First-principles data

Crystal	Space group	System	Functional	Remark	Result
SnInO<sub>3</sub>	P-31m	-	HSE06 hybrid DFT	-	calculated least direct gap 2.50 eV; calculated band gap with spin-orbit coupling 2.38 eV
Pb2B2O5	P1	holes	r2SCAN+SOC	The holes are so heavy that they may hop rather than move in bands, which the calculation assumes	Seebeck coefficient at 900 K (doping 1e+18 per cm³) 763 μV/K; Seebeck coefficient at 900 K (doping 1e+19 per cm³) 564 μV/K; Seebeck coefficient at 900 K (doping 1e+20 per cm³) 366 μV/K; Seebeck coefficient at 900 K (doping 1e+21 per cm³) 166 μV/K
Co<sub>7</sub>Fe	Fm-3m	-	r2SCAN meta-GGA	-	site moments (Fe) 2.93 μB
Ge<sub>2</sub>As<sub>2</sub>Te<sub>5</sub>	P-3m1	-	r2SCAN+SOC	The undoped crystal's own electrons and holes change the coefficient by 10 μV/K or more up to 10¹⁸ per cm³ at 300 K, up to 10¹⁹ at 600 K and up to 10²⁰ at 900 K, and the second set's often at heavier doping and lower temperature too. Those values hang on the gap, and on giving electrons and holes the same relaxation time. r2SCAN usually makes a gap too narrow. HSE06 gives these bands a gap of 0.37 eV	undoped Seebeck coefficient with scattering by density of states (300 K) -154 μV/K; undoped Seebeck coefficient with scattering by density of states (600 K) -57 μV/K; undoped Seebeck coefficient with scattering by density of states (900 K) -36 μV/K
CsO<sub>2</sub>Cl	C2/c	-	HSE06 hybrid DFT	-	lowest optical phonon at the zone centre (negative if imaginary) 22.41 cm⁻¹
Ba3Lu2O6	I4/mmm	O 1s core level, reference: IrO2, in space group 136	r2SCAN meta-GGA	-	binding energy from the valence band top 527.69 eV; binding energy shift -2.31 eV; initial state part of the shift -3.74 eV; screening part of the shift 1.43 eV
Mo<sub>3</sub>Li<sub>3</sub>Na<sub>4</sub>O<sub>12</sub>Cl	P-43n	-	r2SCAN meta-GGA	-	shear modulus 11 GPa; Young's modulus 30 GPa
MgGeAs2	I-42d	-	r2SCAN0	-	calculated smallest direct gap 2.363 eV
Nb<sub>2</sub>Ta<sub>3</sub>B<sub>6</sub>	Cmmm	-	r2SCAN meta-GGA	-	states at the Fermi level 0.24 per eV per atom
Sr2PdF6	Cmce	-	r2SCAN+SOC	The holes are so heavy that they may hop rather than move in bands, which the calculation assumes	undoped Seebeck coefficient (b, 900 K) -103 μV/K; undoped Seebeck coefficient (c, 900 K) -188 μV/K
Ag2InBS4	I-4	holes	r2SCAN+SOC	-	highest power factor over relaxation time (300 K) 16 ×10¹⁰ W/(m K² s); highest power factor over relaxation time (600 K) 42 ×10¹⁰ W/(m K² s); highest power factor over relaxation time (900 K) 55 ×10¹⁰ W/(m K² s)
C<sub>15</sub>H<sub>18</sub>N<sub>2</sub>O<sub>2</sub>	P-1	-	r2SCAN+rVV10	-	mean Bader basin volume (C) 10.0 Å³; mean Bader basin volume (H) 5.9 Å³; mean Bader basin volume (O) 16.8 Å³; mean Bader basin volume (N) 15.4 Å³